Simulation summary

Q: What does r2SCAN give for the cubic RbNa2Bi (110) surface (space group Fm-3m) (16.9 Å film)?
A: The conduction band minimum below the vacuum level is 2.4 eV.

Q: What does HSE06 give for a (101) film of EuAgSeF (about 11 Å thick, with S for the outermost Se) (remark: doubtful)?
A: The conduction band minimum below the vacuum level is 3.5 eV.

Q: What does r2SCAN give for the orthorhombic Ba2SnS3F2 (001) surface (space group Pnma) (terminated by 2 S, with a half-occupied layer of Ba and S beneath, from the bulk band edges)?
A: The conduction band minimum below the vacuum level is 2.3 eV.

Task: estimate the HSE06 result for the triclinic CaAsO3 (10-1) surface (space group P-1) (As-terminated, with O beneath, from the bulk band edges).
Answer: conduction band minimum below the vacuum level 1.1 eV